{"formula": "CoCuGeS₄", "sg": "#74", "xc": "r2SCAN+SOC", "SOC-induced valence-band spin splitting [meV]": 0.00, "valence-band spin-splitting strength αv [eV Å]": 0.00, "CB spin splitting [meV]": 0.00, "CB spin-splitting coefficient α [eV Å]": 0.00}
{"formula": "ordered Bi₂Se₀.₅S₂.₅", "sg": "#12", "xc": "r2SCAN+SOC", "SOC-induced valence-band spin splitting [meV]": 0.00, "valence-band spin-splitting strength αv [eV Å]": 0.00, "CB spin splitting [meV]": 0.00, "CB spin-splitting coefficient α [eV Å]": 0.00}
{"formula": "antimony trichloride difluoride", "sg": "#82", "xc": "r2SCAN+SOC", "SOC-induced valence-band spin splitting [meV]": 0.00, "CB spin splitting [meV]": 0.00}
{"formula": "Zn₃AsP", "sg": "#11", "xc": "r2SCAN+SOC", "SOC-induced valence-band spin splitting [meV]": 0.00, "valence-band spin-splitting strength αv [eV Å]": 0.00, "CB spin splitting [meV]": 0.00, "CB spin-splitting coefficient α [eV Å]": 0.00}
{"formula": "SnIn₂S₄", "sg": "#63", "xc": "r2SCAN+SOC", "SOC-induced valence-band spin splitting [meV]": 0.00, "valence-band spin-splitting strength αv [eV Å]": 0.00, "CB spin splitting [meV]": 0.00, "CB spin-splitting coefficient α [eV Å]": 0.00}
{"formula": "Mg₃Mo₂O₁₀H₂", "sg": "#14", "xc": "r2SCAN+SOC", "SOC-induced valence-band spin splitting [meV]": 0.00, "valence-band spin-splitting strength αv [eV Å]": 0.00, "CB spin splitting [meV]": 0.00, "CB spin-splitting coefficient α [eV Å]": 0.00}
{"formula": "TlSO₅H", "sg": "#1", "xc": "r2SCAN+SOC", "SOC-induced valence-band spin splitting [meV]": 9, "valence-band spin-splitting strength αv [eV Å]": 0.06, "CB spin splitting [meV]": 0.00}
{"formula": "PdSr₃As₂", "sg": "#62", "xc": "r2SCAN+SOC", "SOC-induced valence-band spin splitting [meV]": 0.00, "valence-band spin-splitting strength αv [eV Å]": 0.00, "CB spin splitting [meV]": 0.00, "CB spin-splitting coefficient α [eV Å]": 0.00}
{"formula": "C₁₂H₁₆N₂O₂S", "sg": "#2", "xc": "r2SCAN+SOC", "SOC-induced valence-band spin splitting [meV]": 0.00, "valence-band spin-splitting strength αv [eV Å]": 0.00, "CB spin splitting [meV]": 0.00, "CB spin-splitting coefficient α [eV Å]": 0.00}
{"formula": "Ag₂TeO₅", "sg": "#9", "xc": "r2SCAN+SOC", "SOC-induced valence-band spin splitting [meV]": 39, "CB spin splitting [meV]": 12, "CB spin-splitting coefficient α [eV Å]": 0.14}
{"formula": "dizinc stannate", "sg": "#91", "xc": "r2SCAN+SOC", "SOC-induced valence-band spin splitting [meV]": 3, "CB spin splitting [meV]": 0.00}
{"formula": "NaGeCl3", "sg": "P21/c", "xc": "r2SCAN+SOC", "SOC-induced valence-band spin splitting [meV]": 0.00, "valence-band spin-splitting strength αv [eV Å]": 0.00, "CB spin splitting [meV]": 0.00, "CB spin-splitting coefficient α [eV Å]": 0.00}
{"formula": "RbKSb2O4", "sg": "C2", "xc": "r2SCAN+SOC", "SOC-induced valence-band spin splitting [meV]": 0.00, "CB spin splitting [meV]": 0.00}
{"formula": "TiLa₂BaN₄", "sg": "#63", "xc": "r2SCAN+SOC", "SOC-induced valence-band spin splitting [meV]": 0.00, "valence-band spin-splitting strength αv [eV Å]": 0.00, "CB spin splitting [meV]": 0.00, "CB spin-splitting coefficient α [eV Å]": 0.00}
{"formula": "CeBaTl₂Cl₈", "sg": "#47", "xc": "r2SCAN+SOC", "SOC-induced valence-band spin splitting [meV]": 0.00, "valence-band spin-splitting strength αv [eV Å]": 0.00, "CB spin splitting [meV]": 0.00, "CB spin-splitting coefficient α [eV Å]": 0.00}
{"formula": "TiRhSn", "sg": "Cm", "xc": "r2SCAN+SOC", "SOC-induced valence-band spin splitting [meV]": 11, "valence-band spin-splitting strength αv [eV Å]": 0.19, "CB spin splitting [meV]": 28}